{"compound": "Ca2GaSbP", "space_group": "P2_1/m", "method": "r²SCAN+rVV10", "colour CIELAB (L*)": 65, "colour CIELAB (a*)": 1, "colour CIELAB (b*)": -1, "colour CIELAB (C*)": 2}
{"compound": "BaAg2Al4", "space_group": "Cmmm", "method": "r²SCAN", "colour CIELAB (L*)": 86, "colour CIELAB (a*)": 0.00, "colour CIELAB (b*)": 0.00, "colour CIELAB (C*)": 0.00}
{"compound": "ScZrGa4", "space_group": "Imm2", "method": "r²SCAN", "colour CIELAB (L*)": 77, "colour CIELAB (a*)": 1, "colour CIELAB (b*)": -1, "colour CIELAB (C*)": 2}
{"compound": "Pd2Pt9Zn", "space_group": "P4/mmm", "method": "r²SCAN", "colour CIELAB (L*)": 90, "colour CIELAB (a*)": -1, "colour CIELAB (b*)": 6, "colour CIELAB (C*)": 6}
{"compound": "MgNi4Zn", "space_group": "F-43m", "method": "r²SCAN", "colour CIELAB (L*)": 84, "colour CIELAB (a*)": -2, "colour CIELAB (b*)": 6, "colour CIELAB (C*)": 6}
{"compound": "Ba4Au", "space_group": "Pm-3m", "method": "r²SCAN", "colour CIELAB (L*)": 82, "colour CIELAB (a*)": 4, "colour CIELAB (b*)": 4, "colour CIELAB (C*)": 5}
{"compound": "BaSrPd", "space_group": "C2/m", "method": "r²SCAN+rVV10", "colour CIELAB (L*)": 72, "colour CIELAB (a*)": 1, "colour CIELAB (b*)": 5, "colour CIELAB (C*)": 5}
{"compound": "Sc4SeS3", "space_group": "Cmmm", "method": "r²SCAN", "colour CIELAB (L*)": 81, "colour CIELAB (a*)": -7, "colour CIELAB (b*)": 41, "colour CIELAB (C*)": 42}
{"compound": "Y2Pd2Pt4P", "space_group": "I4/mmm", "method": "r²SCAN", "colour CIELAB (L*)": 76, "colour CIELAB (a*)": -1, "colour CIELAB (b*)": 0.00, "colour CIELAB (C*)": 1}
{"compound": "CuAl", "space_group": "Pmmn", "method": "r²SCAN", "colour CIELAB (L*)": 86, "colour CIELAB (a*)": 0.00, "colour CIELAB (b*)": -2, "colour CIELAB (C*)": 2}
{"compound": "ScRh4Sn3", "space_group": "I4/mmm", "method": "r²SCAN", "colour CIELAB (L*)": 74, "colour CIELAB (a*)": 1, "colour CIELAB (b*)": 1, "colour CIELAB (C*)": 1}
{"compound": "MnNi6Ge", "space_group": "P4/mmm", "method": "r²SCAN", "colour CIELAB (L*)": 84, "colour CIELAB (a*)": -2, "colour CIELAB (b*)": 5, "colour CIELAB (C*)": 5}
{"compound": "Y2CuB2", "space_group": "Cmmm", "method": "r²SCAN", "colour CIELAB (L*)": 66, "colour CIELAB (a*)": -1, "colour CIELAB (b*)": -6, "colour CIELAB (C*)": 6}
{"compound": "AuTi4N2S", "space_group": "P-6m2", "method": "r²SCAN", "colour CIELAB (L*)": 79, "colour CIELAB (a*)": 0.00, "colour CIELAB (b*)": 4, "colour CIELAB (C*)": 4}
{"compound": "Sc3NiPd2Sn3", "space_group": "P-62m", "method": "r²SCAN", "colour CIELAB (L*)": 76, "colour CIELAB (a*)": -2, "colour CIELAB (b*)": 1, "colour CIELAB (C*)": 3}
{"compound": "Zn2Ga6Sn", "space_group": "C2/m", "method": "r²SCAN", "colour CIELAB (L*)": 93, "colour CIELAB (a*)": 1, "colour CIELAB (b*)": -1, "colour CIELAB (C*)": 1}
{"compound": "SrPd2Cu3", "space_group": "P6/mmm", "method": "r²SCAN", "colour CIELAB (L*)": 77, "colour CIELAB (a*)": 3, "colour CIELAB (b*)": 4, "colour CIELAB (C*)": 5}
{"compound": "RhV2S6", "space_group": "C2/m", "method": "r²SCAN+rVV10", "colour CIELAB (L*)": 69, "colour CIELAB (a*)": -1, "colour CIELAB (b*)": 0.00, "colour CIELAB (C*)": 1}
{"compound": "Ni5Pd", "space_group": "Cmmm", "method": "r²SCAN", "colour CIELAB (L*)": 88, "colour CIELAB (a*)": -3, "colour CIELAB (b*)": 6, "colour CIELAB (C*)": 7}
{"compound": "Mg4Pt2InGe", "space_group": "P-6m2", "method": "r²SCAN", "colour CIELAB (L*)": 79, "colour CIELAB (a*)": 3, "colour CIELAB (b*)": 8, "colour CIELAB (C*)": 9}
{"compound": "Y5CuPb3", "space_group": "P6_3/mcm", "method": "r²SCAN", "colour CIELAB (L*)": 75, "colour CIELAB (a*)": 0.00, "colour CIELAB (b*)": -1, "colour CIELAB (C*)": 1}
{"compound": "TaNi6In", "space_group": "P4/mmm", "method": "r²SCAN", "colour CIELAB (L*)": 83, "colour CIELAB (a*)": 4, "colour CIELAB (b*)": 5, "colour CIELAB (C*)": 6}
{"compound": "Y5Pd4Ag", "space_group": "P4/mmm", "method": "r²SCAN", "colour CIELAB (L*)": 74, "colour CIELAB (a*)": 4, "colour CIELAB (b*)": 17, "colour CIELAB (C*)": 17}
{"compound": "Mg4Pd2InGa", "space_group": "P-6m2", "method": "r²SCAN", "colour CIELAB (L*)": 81, "colour CIELAB (a*)": 1, "colour CIELAB (b*)": 5, "colour CIELAB (C*)": 5}
{"compound": "D022 VAl3", "method": "r²SCAN", "colour CIELAB (L*)": 80, "colour CIELAB (a*)": -3, "colour CIELAB (b*)": 0.00, "colour CIELAB (C*)": 3}
{"compound": "CaTi2Pt2", "space_group": "I4/mmm", "method": "r²SCAN", "colour CIELAB (L*)": 74, "colour CIELAB (a*)": -1, "colour CIELAB (b*)": 6, "colour CIELAB (C*)": 6}
{"compound": "LaRhSb2", "space_group": "P4/nmm", "method": "r²SCAN+rVV10", "colour CIELAB (L*)": 74, "colour CIELAB (a*)": 4, "colour CIELAB (b*)": 1, "colour CIELAB (C*)": 4}
{"compound": "Ti2Cu4Zn", "space_group": "Immm", "method": "r²SCAN", "colour CIELAB (L*)": 82, "colour CIELAB (a*)": -2, "colour CIELAB (b*)": 6, "colour CIELAB (C*)": 6}
{"compound": "Y6Te3Se2S", "space_group": "C2/m", "method": "r²SCAN+rVV10", "colour CIELAB (L*)": 70, "colour CIELAB (a*)": 4, "colour CIELAB (b*)": 26, "colour CIELAB (C*)": 27}
{"compound": "Mg5Pd3", "space_group": "P-62m", "method": "r²SCAN", "colour CIELAB (L*)": 82, "colour CIELAB (a*)": 2, "colour CIELAB (b*)": 1, "colour CIELAB (C*)": 2}
{"compound": "LaCu2As2", "space_group": "P4/nmm", "method": "r²SCAN", "colour CIELAB (L*)": 77, "colour CIELAB (a*)": 0.00, "colour CIELAB (b*)": -2, "colour CIELAB (C*)": 2}
{"compound": "Sc3Zn2", "space_group": "P4/mmm", "method": "r²SCAN", "colour CIELAB (L*)": 74, "colour CIELAB (a*)": 0.00, "colour CIELAB (b*)": 2, "colour CIELAB (C*)": 2}